Simulation summary

formula	space group	method	result
CsCdSb	P4/nmm	vdW-DF-cx	volume of the conventional unit cell 214.6 Å³; number of atoms in the cell 6; volume per atom 35.77 Å³
BaSrZr$_{2}$As$_{4}$O$_{16}$	C2/m	DFT-HSE06	unit cell volume 758.8 Å³; number of formula units Z 2
ZnCdGa$_{4}$O$_{8}$	F-43m	MACE-MPA-0 (machine-learned potential)	unit cell volume 635.9 Å³; number of formula units Z 4; volume per atom 11.35 Å³
TaPd$_{6}$Al	P4/mmm	PET-OMat-S (machine-learned potential)	cell volume V (Z = 1) 121.8 Å³
r-BN	R3m	DFT (LDA)	conventional cell volume (hexagonal axes, 6 atoms) 52.26 Å³
In$_{4}$AsSb$_{3}$	P-4m2	SevenNet-l3i5 (machine-learned potential)	cell volume 278.2 Å³; number of formula units Z 1
Co2PdPtGe2	Amm2	DFT-r2SCAN	unit cell volume (12 atoms) 165.2 Å³
CaZnSi3O8	P-1	DFT-r2SCAN	unit cell volume (Z = 2) 337.7 Å³
La3ScO6	R3	DFT-PBEsol	volume of the conventional unit cell (hexagonal axes, 30 atoms) 514.7 Å³
Li$_{2}$YAg$_{2}$Te$_{4}$	P-3m1	optB86b-vdW	cell volume V 233.8 Å³; number of atoms in the cell 9; volume per atom 25.98 Å³
Ca$_{4}$IrRh$_{3}$Ag$_{2}$	Cm	DFT-PBEsol	volume of the unit cell 411.9 Å³; number of atoms in the cell 20
TaMn$_{2}$FeC	P4/mmm	DFT-r2SCAN	unit cell volume 56.05 Å³; number of formula units Z 1